{"compound": "tetragonal EuCo2As2", "space_group": "I4/mmm, tetragonal", "method": "r2SCAN", "minimum Co–As interatomic distance [Å]": 2.32, "minimum Eu–As interatomic distance [Å]": 3.19}
{"compound": "hexagonal Sc6MnP2", "space_group": "P-62m, hexagonal", "method": "r2SCAN", "minimum Sc–Mn interatomic distance [Å]": 2.68, "minimum Sc–P interatomic distance [Å]": 2.73}